First-principles data

Task: estimate the r²SCAN result for Li7YZr2N6 (space group P-31m, #162).
Answer: unit cell volume (16 atoms) 160.0 Å³ and volume per atom 10.00 Å³

Task: estimate the r2SCAN+rVV10 result for Tl2MnCrS4 (space group Fddd, #70).
Answer: conventional cell volume (64 atoms) 1588 Å³

Task: estimate the HSEsol result for SnGe (space group C2/m, #12).
Answer: volume of the conventional unit cell 445.7 Å³ and number of atoms in the cell 16

Q: What does vdW-DF-cx give for anatase TiO2?
A: The cell volume V is 136.9 Å³, the number of formula units Z is 4 and the volume per atom is 11.41 Å³.

Task: estimate the HSE result for Sr3N2 (space group C2/m, #12).
Answer: cell volume 636.1 Å³ and number of atoms in the cell 30

Task: estimate the GGA-PBEsol result for Nb7Zn2C6 (space group R-3m).
Answer: unit-cell volume (hexagonal axes) 563.4 Å³ and number of formula units Z 3

Q: What does r²SCAN give for MnBr2 (space group P-3m1, #164)?
A: The conventional cell volume is 84.33 Å³ and the number of formula units Z is 1.

Task: estimate the r²SCAN result for Co2Pd3Ni (space group P1, #1).
Answer: unit cell volume (6 atoms) 78.78 Å³ and volume per atom 13.13 Å³

Task: estimate the r2SCAN+rVV10 result for PdGeP (space group Pbca).
Answer: cell volume V 395.5 Å³ and number of atoms in the cell 24

Q: What does GGA-PBEsol give for WAl3 (space group I4/mmm, #139)?
A: The volume of the conventional unit cell (Z = 2) is 119.3 Å³.

Q: What does r2SCANh give for MgHgSe2 (space group Pmn21, #31)?
A: The unit cell volume (8 atoms) is 221.1 Å³ and the volume per atom is 27.64 Å³.

Task: estimate the r2SCAN+U result for RaLaMn2O6 (space group P4/mmm, #123).
Answer: unit cell volume 122.8 Å³ and number of atoms in the cell 10

Q: What does r²SCAN give for LaCuS2 (space group P63/mmc, #194)?
A: The unit cell volume (8 atoms) is 236.1 Å³.

Task: estimate the r2SCAN+rVV10 result for Tl2CuF4 (space group P21/c).
Answer: cell volume V 235.9 Å³ and number of atoms in the cell 14

Q: What does GGA-PBEsol give for W5Mo3 (space group P4/mmm)?
A: The unit-cell volume is 124.4 Å³ and the number of formula units Z is 1.

Q: What does PET-OMat-S+D3(BJ) (machine-learned potential) give for SnCl3Br (space group Pmn21)?
A: The volume of the unit cell is 333.4 Å³ and the number of atoms in the cell is 10.

Q: What does HSE06+D3(BJ) give for Hg2TeSe (space group Pmn21, #31)?
A: The volume of the unit cell is 229.7 Å³ and the number of atoms in the cell is 8.

Q: What does r2SCAN+rVV10 give for GeNb2Te4 (space group P21/c, #14)?
A: The unit-cell volume (Z = 4) is 740.0 Å³ and the volume per atom is 26.43 Å³.

Task: estimate the r²SCAN result for Nd3P2Te (space group P-3m1, #164).
Answer: volume of the conventional unit cell (6 atoms) 166.6 Å³ and volume per atom 27.77 Å³

Task: estimate the r2SCAN+U result for ZnMnCr2O6 (space group R3, #146).
Answer: unit cell volume (hexagonal axes, Z = 3) 292.8 Å³

Task: estimate the GGA-PBE result for Cd2SnSe3 (space group P-3m1, #164).
Answer: unit cell volume 149.6 Å³ and number of formula units Z 1

Task: estimate the r2SCAN+D3(BJ)-ATM result for Pd5Cu3 (space group I4mm, #107).
Answer: unit-cell volume (Z = 2) 217.5 Å³

Task: estimate the HSE result for Cs2HgS2 (space group I4/mmm, #139).
Answer: cell volume V (10 atoms) 441.4 Å³

Task: estimate the LDA result for cubic CaZrF6.
Answer: unit cell volume (Z = 4) 592.0 Å³